We ran r2SCAN + SOC on HfAg₂Ba₂Se₅ (C2/m) (remark: The undoped crystal's own electrons and holes change the coefficient by 10 μV/K or more up to 10¹⁸ per cm³ at 600 K and up to 10¹⁹ at 900 K, and the second set's often at heavier doping and lower temperature too. Those values, of which some even have their sign reversed, hang on the gap, and on giving electrons and holes the same relaxation time. r2SCAN usually makes a gap too narrow. HSE06 gives these bands a gap of 0.85 eV) and found that its S (undoped, highest-σ direction, 300 K) is -108 μV K⁻¹, its S (undoped, highest-σ direction, 600 K) is -132 μV K⁻¹, its S (undoped, highest-σ direction, 900 K) is -152 μV K⁻¹, its S (undoped, second-best conducting axis, 300 K) is 507 μV K⁻¹, its S (undoped, second-best conducting axis, 600 K) is 350 μV K⁻¹ and its S (undoped, second-best conducting axis, 900 K) is 292 μV K⁻¹.
We ran r2SCAN on GdPS₄ (I4₁/acd) (T = 300 K) and found that its frequency below which phonons contribute 50% of κ_L is 30 cm⁻¹ and its frequency below which phonons contribute 90% of κ_L is 60 cm⁻¹.
We ran r2SCAN on Ga₂Co₄Y₂Ca (C2/m) and found that its magnetic moment on the calcium atom is -0.06 μB and its magnetic moment on the yttrium atom is -0.12 μB.
When N incorporated on the S sublattice in SnSrS₃ (Pnma) (4c site (0.47, 0.25, 0.1), most favorable growth conditions for this defect) is calculated with r2SCAN with HSE06 band edges, the ΔH_f (E_F = E_VBM + E_g/2) is 3.16 eV.
When CuSr (R3̄m) is calculated with rev-vdW-DF2, the average volume per atom is 31 Å³/atom.
We ran MVS on orthorhombic Co₂Si and found that its near-Fermi-level density of states (DOS, window half-width ≈ 0.4 eV) is 0.821 states/eV per atom, its spin polarisation of the electronic states near the Fermi level is -57.15 % and its max. atomic spin moment m_s is 1.099 μB.
When Al₂Ga₂BAs₅ (R3m) (+1.5% biaxial strain parallel to (101̄0)) is calculated with r2SCAN+rVV10, the E(ε) − E(0) is 5.009 meV atom⁻¹ and the direction-averaged in-plane stress σ_ip (positive for tension) is 2.515 GPa.
When KSmP4O12 (C2/c) (at 300 K) is calculated with r2SCAN, the intragranular κ_lat along the a axis (grain size 100 nm) is 1.2 W/(m·K), the intragranular κ_lat along the b axis (grain size 100 nm) is 1.0 W/(m·K) and the c-axis lattice thermal conductivity of a single 100 nm grain is 1.0 W/(m·K).
When Al₂InAg₃Se₆ (I4̄) is calculated with r2SCAN+rVV10 and r2SCAN, the electron Fröhlich parameter α_e is 0.359, the electron polaron stabilization energy is 9.9 meV, the electron polaron effective mass is 0.15 mₑ, the hole Fröhlich coupling constant is 0.804, the hole polaron stabilization energy is 22 meV and the average LO phonon energy is 27 meV.
We ran r2SCAN+rVV10 on Pbcn V2C(110) on Fm-3m PaN(110) and found that its work of separation is 4.12 J m-2, its shortest distance across the interface is 1.94 Å and its junction contact potential is 0.46 eV.
When Ir₄YCaGe₄ (P4/mmm) is calculated with r2SCAN, the formation energy from the elements is -0.8 eV atom⁻¹.
We ran r2SCAN on Y3Al5 (Cmcm) and found that its formation energy from the elements is -0.5 eV atom⁻¹.
We ran r2SCAN on Ag₄MgSr (F4̄3m) and found that its ⟨V_Bader⟩(Sr) is 18.9 Å3, its ⟨V_Bader⟩(Mg) is 11.8 Å3 and its ⟨V_Bader⟩(Ag) is 24.6 Å3.
We ran r2SCAN on IrZn₂CuO₆ (P2₁/c) and found that its K_0 is 152 GPa.
We ran r2SCAN on FrAsTeO6 (P312) and found that its m* of holes parallel to the (001) plane is 3.2 mₑ and its c-axis hole effective mass is 2.3 mₑ.
We ran GFN1-xTB (tight binding) on B5N4Sb (I-4) and found that its lowest zone-center optical phonon frequency (negative if imaginary) is 287.0 cm⁻¹.
We ran r2SCAN on YScO3 (Ibca) (at 600 K) and found that its phonon thermal conductivity is 3.9 W/(m·K), its isotope-pure lattice thermal conductivity (LTC) is 3.9 W/(m·K), its κ_ph with boundary scattering for 100 nm grains is 3.1 W/(m·K), its phonon thermal diffusivity is 1.3 mm²/s, its volumetric specific heat at constant volume is 2.90 MJ/(m³ K) and its heat-capacity-weighted anharmonic phonon linewidth as a percentage of frequency is 4.5.
When Im-3m Ta(110) on Pnma CaSc2O4(001) is calculated with r2SCAN+rVV10 (remark: this method failed a lab check: work of separation), the work of separation is 2.15 J m-2.
When rocksalt InP is calculated with r2SCAN, the Re(ε) at 633 nm is 21 and the imaginary part of the relative permittivity at 633 nm is 5.5.
We ran r2SCAN on SrMgAgAu2 (I-4m2) and found that its Fermi-level DOS projected onto Sr 4d orbitals (per eV per Sr atom) is 0.46, its Fermi-level DOS projected onto Ag 4d orbitals (per eV per Ag atom) is 0.035 and its Fermi-level DOS projected onto Au 5d orbitals (per eV per Au atom) is 0.049.
We ran r2SCAN on La2Pt4AgSb3 (P-4m2) and found that its distance between the nearest platinum and antimony atoms is 2.56 Å, its distance between the nearest platinum and silver atoms is 2.67 Å and its distance between the nearest lanthanum and platinum atoms is 3.44 Å.
When PdMnGe (Pnma) is calculated with r2SCAN, the average formation energy E_f for a vacancy set is 0.85 eV.
When electron transport in wurtzite-stannite MgCu₂SiS₄ is calculated with r2SCAN + SOC, the Seebeck coefficient S at T = 600 K and doping concentration 1e+18 cm⁻³ is -538 μV K⁻¹, the Seebeck coefficient S at T = 600 K and doping concentration 1e+19 cm⁻³ is -351 μV K⁻¹, the Seebeck coefficient S at T = 600 K and doping concentration 1e+20 cm⁻³ is -216 μV K⁻¹ and the Seebeck coefficient S at T = 600 K and doping concentration 1e+21 cm⁻³ is -102 μV K⁻¹.
We ran r2SCAN on MgPt2Al9 (I41/amd) and found that its density of states at the Fermi level with spin-orbit coupling is 0.25 per eV per atom and its cohesive energy per atom with spin-orbit coupling (SOC) is 4.09 eV atom⁻¹.